Simulation summary

r2SCAN+rVV10 predicts that V2SnS4Se2 (P3m1) (remark: doubtful) has a volume of the unit cell (Z = 1) of 182.6 Å³ and a volume per atom of 20.29 Å³.
DFT (PBEsol) predicts that intermetallic PtPd (Pmmn) has a volume of the unit cell of 58.95 Å³, a number of atoms in the cell of 4 and a volume per atom of 14.74 Å³.
SevenNet-l3i5 (machine-learned potential) gives NbSi (P213) a volume of the conventional unit cell (Z = 4) of 130.4 Å³.
HISS predicts that Ti4O5 (I4/m) has a volume of the unit cell of 177.6 Å³ and a number of atoms in the cell of 18.
PET-OMat-S (machine-learned potential) gives AgIn2PSe2 (I-4m2) a unit cell volume (Z = 2) of 337.5 Å³.
SevenNet-l3i5+D3(BJ) (machine-learned potential) predicts that the barium tantalum niobium oxide Ba3TaNbO8 (R3m) has a volume of the conventional unit cell (hexagonal axes) of 691.4 Å³ and a number of formula units Z of 3.
PET-MAD-S 1.6 (machine-learned potential) predicts that GeBi2Se2Te2 (I-4m2) has a conventional cell volume of 438.3 Å³ and a number of atoms in the cell of 14.
DFT (r2SCAN) gives TaSTe (F-43m) a unit cell volume of 1190 Å³ and a number of formula units Z of 16.
DFT (PBEsol) gives CSi3 (Pmmn) a unit cell volume of 117.3 Å³, a number of atoms in the cell of 8 and a volume per atom of 14.67 Å³.
BEEF-vdW predicts that the hafnium nickel gallium nitride Hf4NiGaN2 (P-6m2) has a cell volume of 120.8 Å³ and a number of formula units Z of 1.
hybrid DFT (HSE06) gives intermetallic PdCu2 (C2/m) a unit cell volume (Z = 4) of 156.7 Å³.
DFT (PBE) predicts that Pb3SnSeTe3 (P4/mmm) has a unit cell volume of 268.2 Å³ and a number of atoms in the cell of 8.
PET-MAD-S 1.6 (machine-learned potential) predicts that the hafnium zirconium oxide Hf3ZrO8 (Pmm2) has a cell volume of 133.9 Å³ and a number of formula units Z of 1.
PET-OMat-S (machine-learned potential) gives the magnesium cadmium hafnium oxide Mg3CdHfO6 (R3m) a unit cell volume (hexagonal axes) of 447.2 Å³ and a number of formula units Z of 3.
DFT (PBEsol) predicts that the zirconium palladium oxide ZrPd2O6 (P-31m) has a volume of the conventional unit cell of 100.6 Å³ and a number of atoms in the cell of 9.
DFT (r2SCAN) predicts that the lutetium thallium carbide Lu2TlC (P6_3/mmc) has a conventional cell volume (Z = 2) of 167.9 Å³.